Computed values

We ran r2SCAN on MgAu3Ga [Pmmn] and found that its interband ε2 (3 eV) is 8.4 and its interband ε2 (5 eV) is 4.2.

We ran r2SCAN on TiNbC [R-3m] and found that its interband ε2 (3 eV) is 12 and its interband ε2 (5 eV) is 11.

When ZrRhSi [P21/m] is calculated with r2SCAN, the interband ε2 (0.5 eV) is 43, the interband ε2 (0.75 eV) is 32, the interband ε2 (1 eV) is 24, the interband ε2 (1.25 eV) is 21, the interband ε2 (1.5 eV) is 23 and the interband ε2 (2 eV) is 23.

We ran r2SCAN on La2PdZn3Ga4 [P-4m2] and found that its interband ε2 (0.5 eV) is 74, its interband ε2 (0.75 eV) is 38, its interband ε2 (1 eV) is 30, its interband ε2 (1.25 eV) is 21, its interband ε2 (1.5 eV) is 28 and its interband ε2 (2 eV) is 22.

We ran r2SCAN on Mg2Rh4GaGe [P4/mmm] and found that its interband ε2 (0.5 eV) is 16, its interband ε2 (0.75 eV) is 17, its interband ε2 (1 eV) is 20, its interband ε2 (1.25 eV) is 24, its interband ε2 (1.5 eV) is 23 and its interband ε2 (2 eV) is 18.

We ran r2SCAN on V3Te4 [C2/m] and found that its interband ε2 (0.5 eV) is 16, its interband ε2 (0.75 eV) is 9.7, its interband ε2 (1 eV) is 9.2, its interband ε2 (1.25 eV) is 9.0, its interband ε2 (1.5 eV) is 10 and its interband ε2 (2 eV) is 7.7.

When Au8AlSn2 [C2/m] is calculated with r2SCAN, the interband ε2 (3 eV) is 7.4 and the interband ε2 (5 eV) is 4.6.

When Pr2BiN [P4/nmm] is calculated with r2SCAN+rVV10, the interband ε2 (3 eV) is 11 and the interband ε2 (5 eV) is 10.

We ran r2SCAN+rVV10 on Y8GaTe4S3 [R-3m] and found that its interband ε2 (0.5 eV) is 44, its interband ε2 (0.75 eV) is 19, its interband ε2 (1 eV) is 10, its interband ε2 (1.25 eV) is 8.6, its interband ε2 (1.5 eV) is 13 and its interband ε2 (2 eV) is 7.9.

We ran r2SCAN on Zr3TiC2Se2 [P3m1] and found that its interband ε2 (0.5 eV) is 44, its interband ε2 (0.75 eV) is 38, its interband ε2 (1 eV) is 34, its interband ε2 (1.25 eV) is 27, its interband ε2 (1.5 eV) is 20 and its interband ε2 (2 eV) is 9.7.

We ran r2SCAN on Y3Au2Ga [P4/mmm] and found that its interband ε2 (0.5 eV) is 57, its interband ε2 (0.75 eV) is 58, its interband ε2 (1 eV) is 30, its interband ε2 (1.25 eV) is 23, its interband ε2 (1.5 eV) is 21 and its interband ε2 (2 eV) is 16.

We ran r2SCAN on Ba2Al7Ge [P-4m2] and found that its interband ε2 (3 eV) is 17 and its interband ε2 (5 eV) is 4.4.

When Au12Ge [Im-3] is calculated with r2SCAN, the interband ε2 (3 eV) is 8.5 and the interband ε2 (5 eV) is 5.6.

We ran r2SCAN on V2WIr5 [Pbam] and found that its interband ε2 (3 eV) is 30 and its interband ε2 (5 eV) is 10.

We ran r2SCAN on Cu3Au-type Mn3Ge and found that its interband ε2 (0.5 eV) is 68, its interband ε2 (0.75 eV) is 53, its interband ε2 (1 eV) is 47, its interband ε2 (1.25 eV) is 39, its interband ε2 (1.5 eV) is 26 and its interband ε2 (2 eV) is 23.

We ran r2SCAN on Hf4ZnIn2 [Cmmm] and found that its interband ε2 (0.5 eV) is 48, its interband ε2 (0.75 eV) is 32, its interband ε2 (1 eV) is 30, its interband ε2 (1.25 eV) is 33, its interband ε2 (1.5 eV) is 27 and its interband ε2 (2 eV) is 24.